Calculated properties

Bi$_{3}$SbSeTe$_{5}$ [R3m, No. 160], biaxially strained by +3% in the (0001) plane
functional: PET-OMat-S+D3(BJ) (machine-learned potential)
average volume per atom: 33.0 A^3/atom

Ni3Sb(PO4)4 [Pm]
functional: r²SCAN+U
spontaneous magnetization: 0.22 T
P(E$_{F}$): 100 %